First-principles data

At the BLYP level, F6 Ir1 Y1 [R-3] shows a volume of the unit cell (hexagonal axes) of 441.0 Å³ and a number of atoms in the cell of 24.

According to r2SCAN+U, Cu1 Mn1 O4 V1 [P-1] has a volume of the unit cell of 212.2 Å³ and a number of atoms in the cell of 14.